{"compound": "Mn₄B₆O₁₃", "space_group": "I4̄3m", "system": "temperature: 300, grain: 20", "method": "Boltzmann equation in r2SCAN+U", "average phonon linewidth-to-frequency ratio at room temperature from the Boltzmann transport equation with r2SCAN+U [%]": 1.04, "κ_C/(κ_P + κ_C) at room temperature (r2SCAN+U phonon BTE) [%]": 2.99}
{"compound": "MgCo(CO₃)₂", "space_group": "R3̄", "system": "temperature: 300", "method": "Boltzmann equation in r2SCAN+U", "average phonon linewidth-to-frequency ratio at room temperature from the Boltzmann transport equation with r2SCAN+U [%]": 1.13, "κ_C/(κ_P + κ_C) at room temperature (r2SCAN+U phonon BTE) [%]": 2.77}